DFT results

r²SCAN gives Ta7Mo [Cmmm, #65] a cell volume V of 283.2 Å³ and a number of formula units Z of 2.
r²SCAN predicts that ScMoN2 [C2/m, #12] has a unit cell volume of 167.7 Å³ and a number of formula units Z of 4.
SevenNet-l3i5 (machine-learned potential) predicts that VZnCd2In3 [C2/m, #12] has a cell volume V (14 atoms) of 314.3 Å³ and a volume per atom of 22.45 Å³.
r²SCAN gives SrLuReH6 [F-43m, #216] a volume of the conventional unit cell of 384.5 Å³, a number of atoms in the cell of 36 and a volume per atom of 10.68 Å³.
r2SCAN+rVV10 predicts that KScSn2S6 [C2/m, #12] has a volume of the conventional unit cell (Z = 2) of 545.8 Å³.
WC gives Sc2InAlO6 [R3, #146] a conventional cell volume (hexagonal axes) of 334.4 Å³ and a number of formula units Z of 3.
r²SCAN predicts that LiOCN [I-4, #82] has a unit-cell volume of 394.2 Å³, a number of atoms in the cell of 32 and a volume per atom of 12.32 Å³.
HSE06 predicts that AgSb3Te4 [I4/mmm] has a unit cell volume (Z = 2) of 471.7 Å³ and a volume per atom of 29.48 Å³.
r²SCAN predicts that La2Yb [I4/mmm, #139] has a unit-cell volume of 221.8 Å³ and a number of formula units Z of 2.
r²SCAN gives NbIr [Cmmm, #65] a conventional cell volume (8 atoms) of 127.6 Å³.
PET-OMat-S (machine-learned potential) predicts that TiIrCuAl5 [P3m1] has a unit cell volume of 124.8 Å³, a number of atoms in the cell of 8 and a volume per atom of 15.60 Å³.
PET-OMat-S (machine-learned potential) gives AlBN2 [P-4m2] a volume of the conventional unit cell of 32.81 Å³, a number of formula units Z of 1 and a volume per atom of 8.202 Å³.
r²SCAN gives ThCo2 [P4_2/mmc, #131] a volume of the unit cell (12 atoms) of 222.1 Å³.
vdW-DF3-opt1 predicts that YFCl2 [P6_3/mmc, #194] has a volume of the unit cell of 165.9 Å³, a number of atoms in the cell of 8 and a volume per atom of 20.74 Å³.
PBEsol predicts that Rb2NaAsCl6 [Fm-3m] has a conventional cell volume (40 atoms) of 1101 Å³ and a volume per atom of 27.52 Å³.
PBEsol gives AgAuCuSn [P3m1, #156] a conventional cell volume of 76.66 Å³ and a number of formula units Z of 1.
r²SCAN gives TaOsGe [Pnma, #62] a cell volume of 185.9 Å³ and a number of formula units Z of 4.
PBEsol predicts that WCo6 [I4/mmm, #139] has a cell volume V of 155.8 Å³ and a number of atoms in the cell of 14.
HSE06 predicts that Pb3Sb4O9 [R3] has a unit cell volume (hexagonal axes) of 929.3 Å³ and a number of formula units Z of 3.
r²SCAN predicts that CsZr18Se4S12 [Cmmm, #65] has a unit cell volume of 1454 Å³ and a number of formula units Z of 2.
r2SCAN+rVV10 gives Li2ZrF6 [P-31m, #162] a cell volume of 96.93 Å³, a number of formula units Z of 1 and a volume per atom of 10.77 Å³.
r2SCAN+D4 gives NH3Br [Cm] a cell volume of 347.2 Å³ and a number of atoms in the cell of 20.
PBEsol predicts that MoAlB MAB phase has a unit cell volume (12 atoms) of 137.4 Å³.
r²SCAN gives ReOsB4 [P-6m2, #187] a unit cell volume of 54.18 Å³ and a number of formula units Z of 1.
r²SCAN predicts that GaSbO4 [P21/c] has a unit-cell volume (Z = 2) of 129.8 Å³ and a volume per atom of 10.82 Å³.
SevenNet-0 (machine-learned potential) gives LuNi2Ge2 [Fmmm, #69] a unit cell volume of 315.2 Å³ and a number of atoms in the cell of 20.
PBEsol gives InGa3As2Sb2 [Fmm2, #42] a unit cell volume of 861.6 Å³ and a number of formula units Z of 4.
HSEsol gives TiCoCuZn [F-43m, #216] a cell volume (Z = 4) of 205.2 Å³.
r²SCAN predicts that LiInTe2 [Pna21] has a cell volume of 536.2 Å³ and a number of formula units Z of 4.
r²SCAN predicts that NpTc2Al [Fm-3m] has a cell volume of 262.2 Å³ and a number of atoms in the cell of 16.
LDA predicts that AgZn2AlS2O2 [Fmm2, #42] has a cell volume of 485.1 Å³ and a number of atoms in the cell of 32.
WC gives Ag2MnPbSe4 [I-42m] (remark: doubtful: it relaxed to a cell whose proportions differ from the given one's by over 8%) a unit cell volume (Z = 2) of 432.9 Å³.